DFT results

AlAsO4 (space group Fd-3m) by DD-RSH-CAM -> calculated band gap 7.07 eV